Computed values

Rb3Ca2F7 in I4/mmm, tetragonal by DFT (r2SCAN) => convex hull distance ΔE_hull 4 meV/atom, cohesion energy 4.62 eV per atom, calculated density 3.46 g/cm³
AgPuRuO6 in C2/c, monoclinic by r2SCAN+U => convex hull distance ΔE_hull 90 meV/atom, calculated density 7.60 g/cm³
HgIn2SnBr4 in C2/m, monoclinic by r2SCAN+rVV10 => convex hull distance ΔE_hull 31 meV/atom, cohesion energy 2.59 eV per atom, calculated density 5.78 g/cm³, formation energy with SOC -0.643 eV per atom
LaGeTe3 in P2_1/c, monoclinic by r2SCAN+rVV10 => convex hull distance ΔE_hull 39 meV/atom, cohesion energy 4.13 eV per atom, calculated density 6.05 g/cm³, formation energy with SOC -0.967 eV per atom